compound, space group, functional, strongest Raman line [cm-1], strongest Raman line percent of area, strongest Raman line efficiency [×10⁻⁹ per cm per sr], total Raman efficiency [×10⁻⁹ per cm per sr], mean electronic permittivity
Al5O3N3, Pmm2, DFT (r2SCAN), 245, 46, 49, 110, 3.36